Task: estimate the r²SCAN result for InCr$_5$S$_8$ (P1).
Answer: valence-band separation E$_{v1}$ − E$_{v2}$ within the VBM spin channel 0.01 eV

Task: estimate the r2SCAN with HSE06 band edges result for VRh3 on ZnO(0001) (remark: this method failed its lab check).
Answer: Schottky barrier to the conduction band -1.15 eV and Schottky barrier to the valence band 3.65 eV